revTPSS run on HfN in P63/mmc finished: unit cell volume (8 atoms) = 92.56 Å³, volume per atom = 11.57 Å³
MACE-MPA-0 (machine-learned potential) run on Sn₂Pb₂CGe₃ in #25 finished: unit cell volume = 212.9 Å³, number of atoms in the cell = 8
HSE06 run on Na₃CuAgAuC₆ in #8 finished: volume of the conventional unit cell (Z = 2) = 443.3 Å³, volume per atom = 18.47 Å³
r²SCAN+rVV10 run on rhombohedral CsGeBr3 in R3m finished: volume of the unit cell (hexagonal axes) = 522.6 Å³, number of atoms in the cell = 15
optB88-vdW run on Sr₂Pt₃ZnGe₄ in #115 finished: cell volume V = 204.6 Å³, number of formula units Z = 1
r2SCAN run on Y₃Co in #62 finished: unit cell volume = 422.6 Å³, number of atoms in the cell = 16, volume per atom = 26.41 Å³
PW91+U run on Zn₃NCl₃ in #221 finished: unit cell volume = 112.3 Å³, number of atoms in the cell = 7
r2SCAN run on CuCdHgAs2O8 in P1 finished: volume of the unit cell (Z = 1) = 180.2 Å³